Calculations on tetragonal Zr4FePd [P4/mmm, tetragonal] with r2SCAN yield a cell volume (Z = 1) of 115.9 Å³ and a volume per atom of 19.31 Å³. With WC, we obtain for tetragonal CaMoO4 [P4/nbm, tetragonal] a cell volume of 150.5 Å³ and a number of atoms in the cell of 12. Calculations on hexagonal Mn2N [P63/mmc, hexagonal] with HSE06 yield a cell volume (Z = 2) of 50.85 Å³ and a volume per atom of 8.475 Å³. Calculations on NbAgCu4 [F-43m] with LDA yield a cell volume of 304.2 Å³ and a number of formula units Z of 4. Calculations on orthorhombic Cr2VO5 [Cmcm, orthorhombic] with r²SCAN+U yield a cell volume of 348.2 Å³, a number of atoms in the cell of 32 and a volume per atom of 10.88 Å³. With PBEsol+D3, we obtain for monoclinic Cs3KAu2P2 [Pm, monoclinic] a cell volume of 251.5 Å³, a number of atoms in the cell of 8 and a volume per atom of 31.44 Å³. With PBE, we obtain for ZnSnO3 [C2/m] a cell volume of 283.8 Å³ and a number of formula units Z of 4. With PET-OMat-S (machine-learned potential), we obtain for tetragonal Ga3PSb2 [I-4m2, tetragonal] a cell volume of 321.1 Å³ and a number of atoms in the cell of 12. With rMS-RPBEl, we obtain for TiRuAl6 [P4/mmm] a cell volume of 121.3 Å³ and a number of formula units Z of 1. Calculations on Eu2Ni3Sb4 [P-4m2] with r2SCAN yield a cell volume (9 atoms) of 200.6 Å³. With r2SCAN, we obtain for CaZrN2 [R-3m] a cell volume (hexagonal axes) of 159.2 Å³, a number of formula units Z of 3 and a volume per atom of 13.27 Å³. With r2SCAN, we obtain for monoclinic LaYNi2O5 [Pm, monoclinic] a cell volume (Z = 2) of 221.1 Å³. With r²SCAN+rVV10, we obtain for orthorhombic Sr3AlBi3 [Cmce, orthorhombic] a cell volume (56 atoms) of 2006 Å³. Calculations on orthorhombic ordered Mg0.25Zn0.75O [Imm2, orthorhombic] with SevenNet-0 (machine-learned potential) yield a cell volume (16 atoms) of 188.2 Å³ and a volume per atom of 11.76 Å³. Calculations on orthorhombic ordered NiGe0.5Si0.5 [Pmn21, orthorhombic] with PET-OMat-S (machine-learned potential) yield a cell volume of 102.9 Å³ and a number of atoms in the cell of 8. Calculations on tetragonal Zn4SSe2Te [I-42m, tetragonal] with PET-MAD-S 1.6+D3(BJ) (machine-learned potential) yield a cell volume of 365.1 Å³ and a number of formula units Z of 2. With r²SCAN0, we obtain for triclinic Sr8Zr7VO24 [P-1, triclinic] a cell volume of 536.4 Å³ and a number of formula units Z of 1. With SevenNet-l3i5 (machine-learned potential), we obtain for SrCaInN [Cmcm] a cell volume of 387.6 Å³ and a number of atoms in the cell of 16. With PBEsol, we obtain for tetragonal YAgS2 [P-421m, tetragonal] a cell volume of 168.0 Å³ and a number of atoms in the cell of 8. With SevenNet-l3i5 (machine-learned potential), we obtain for orthorhombic ZrPtSi [Pnma, orthorhombic] a cell volume (Z = 4) of 199.6 Å³. Calculations on orthorhombic NbTaCo [Imma, orthorhombic] with r²SCAN+rVV10 yield a cell volume (12 atoms) of 185.6 Å³. Calculations on tetragonal Ti2NiPd [P4mm, tetragonal] with PBEsol yield a cell volume of 56.86 Å³ and a number of formula units Z of 1. Calculations on orthorhombic KEu2InSe4 [Cmmm, orthorhombic] with r²SCAN+rVV10 yield a cell volume (Z = 2) of 447.7 Å³ and a volume per atom of 27.98 Å³. Calculations on trigonal GaB3As3Bi [P3m1, trigonal] with LDA yield a cell volume (Z = 1) of 135.4 Å³ and a volume per atom of 16.93 Å³.